DFT results

r²SCAN+rVV10 with HSE06 band edges gives a hexagonal BeO(11-20)/orthorhombic CaBr2(110) junction a valence band offset (BeO relative to CaBr2) of -0.46 eV and a conduction band offset (BeO relative to CaBr2) of 3.25 eV.

r²SCAN+rVV10 with HSE06 band edges gives a cubic InAs(100)/stannite Cu2CdSnTe4(001) junction a valence band offset (InAs relative to Cu2CdSnTe4) of 0.37 eV and a conduction band offset (InAs relative to Cu2CdSnTe4) of 0.15 eV.

r²SCAN+rVV10 with HSE06 band edges predicts that Pmn21 Cu2CdSiS4(110) on P42/mnm SnO2(100) has a valence band offset (Cu2CdSiS4 relative to SnO2) of 2.63 eV and a conduction band offset (Cu2CdSiS4 relative to SnO2) of 2.13 eV.

r²SCAN+rVV10 with HSE06 band edges gives a SiC(110) [F-43m]/cubic TbNiSb(110) junction (remark: 4f levels left out) a valence band offset (SiC relative to TbNiSb) of -1.65 eV and a conduction band offset (SiC relative to TbNiSb) of 0.12 eV.

r²SCAN+rVV10 with HSE06 band edges predicts that Cmc21 BaMgF4(010) on P-4m2 AlInP2(100) [zincblende (110)] has a valence band offset (BaMgF4 relative to AlInP2) of -6.13 eV and a conduction band offset (BaMgF4 relative to AlInP2) of 1.15 eV.

r²SCAN+rVV10 with HSE06 band edges gives a cubic GaSb(111)A/cubic Mg2Sn(111) junction, fit 2 a valence band offset (GaSb relative to Mg2Sn) of -0.148 eV and a conduction band offset (GaSb relative to Mg2Sn) of 0.425 eV.

r²SCAN+rVV10 with HSE06 band edges predicts that a chalcopyrite AgAlTe2(110)/chalcopyrite AgGaTe2(110) junction (remark: not checked against measurements) has a valence band offset (AgAlTe2 relative to AgGaTe2) of -0.28 eV and a conduction band offset (AgAlTe2 relative to AgGaTe2) of 0.62 eV.

r²SCAN+rVV10 with HSE06 band edges predicts that R-3m SrCN2(01-12) on F-43m GaAs(110) has a valence band offset (SrCN2 relative to GaAs) of -2.67 eV and a conduction band offset (SrCN2 relative to GaAs) of 0.431 eV.

r²SCAN+rVV10 with HSE06 band edges predicts that an orthorhombic SiS2(100)/cubic SiC2N4(111) junction has a valence band offset (SiS2 relative to SiC2N4) of 0.60 eV and a conduction band offset (SiS2 relative to SiC2N4) of -1.09 eV.

r²SCAN+rVV10 with HSE06 band edges predicts that an orthorhombic MgTe2O5(001)/cubic Y2Ti2O7(110) junction has a valence band offset (MgTe2O5 relative to Y2Ti2O7) of 2.00 eV and a conduction band offset (MgTe2O5 relative to Y2Ti2O7) of 0.774 eV.

r²SCAN+rVV10 with HSE06 band edges gives P63mc GaN(10-10) on Pnma Sr2Si(100) a valence band offset (GaN relative to Sr2Si) of -2.37 eV and a conduction band offset (GaN relative to Sr2Si) of 0.04 eV.

r²SCAN+rVV10 with HSE06 band edges predicts that R-3c Ga2O3(0001) on R-3c InF3(0001) has a valence band offset (Ga2O3 relative to InF3) of 2.76 eV and a conduction band offset (Ga2O3 relative to InF3) of 0.96 eV.